According to r2SCAN meta-GGA, La2RhPd3Sn4 (space group P-4m2) has a calculated band gap Eg of 0.00 eV. According to CAM-B3LYP, CdHgSeTe (space group Pm) has a calculated band gap Eg of 2.74 eV. According to HSE06 hybrid DFT, MnNb3Se6 (space group P6322) has a calculated band gap Eg of 0.00 eV. According to HSE06 hybrid DFT, a (110) surface slab of MgAuIn (~9 Å thick, outermost Au replaced by Ag) has a calculated band gap Eg of 0.00 eV.